DFT results

Crystal  Space group  Functional  Remark  Net moment [μB/formula unit]
Cs3NiSiO5  No. 4  r²SCAN+U  the magnetic order is undecided  1.0
Li2CaSiSe4  No. 121  r²SCAN+rVV10  -  0.00
sodium iron oxide (NaFeO3)  No. 148  r²SCAN+U  -  0.00
Th11Fe12C18  I-43m  DFT (r2SCAN)  -  0.00